First-principles data

| Compound | Space group | Theory | Result |
|---|---|---|---|
| BaBi2F8 | P1 | GGA-PBE | volume of the unit cell (11 atoms) 175.9 Å³ |
| PbZr3O2 | Cmcm | r2SCAN+rVV10 | volume of the unit cell (Z = 4) 430.6 Å³ |
| V2PdPt3 | Pmm2 | r²SCAN | conventional cell volume 87.00 Å³; number of formula units Z 1 |
| RbLiGeF6 | P312 | PET-MAD-S 1.6 (machine-learned potential) | cell volume V 138.2 Å³; number of formula units Z 1; volume per atom 15.36 Å³ |
| La2PtBiSb | P-6m2 | r2SCAN+D4 | unit-cell volume 150.6 Å³; number of atoms in the cell 5; volume per atom 30.12 Å³ |
| zinc metaphosphate | I-42m | GGA-PBE | unit-cell volume 697.3 Å³; number of formula units Z 4 |
| K2MgC2O6 | R-3m | MACE-MPA-0 (machine-learned potential) | unit cell volume (hexagonal axes, 33 atoms) 424.9 Å³; volume per atom 12.88 Å³ |
| CSi7 | I-42m | SevenNet-0 (machine-learned potential) | cell volume 279.7 Å³; number of atoms in the cell 16 |
| GaIn3P3Sb | Cm | MS-B86bl | cell volume 430.4 Å³; number of atoms in the cell 16; volume per atom 26.90 Å³ |
| monoclinic titanium monoxide | - | LDA | unit-cell volume 203.8 Å³; number of atoms in the cell 20 |
| Ba2BiF | Pnma | r²SCAN | cell volume V (16 atoms) 568.8 Å³ |
| Mg3Cu8Ag | P3m1 | r²SCAN | volume of the unit cell (Z = 1) 166.2 Å³; volume per atom 13.85 Å³ |
| Yb2ScInO | P4/mmm | HSEsol | volume of the conventional unit cell (Z = 1) 101.5 Å³ |
| RuCo2GeSi2 | P4mm | PET-OMat-S (machine-learned potential) | conventional cell volume 72.31 Å³; number of formula units Z 1 |
| BaAg4S3 | Cmcm | r²SCAN | cell volume 709.4 Å³; number of formula units Z 4; volume per atom 22.17 Å³ |
| AgAsSe3 | Pbca | r2SCAN+rVV10 | conventional cell volume (Z = 8) 1016 Å³ |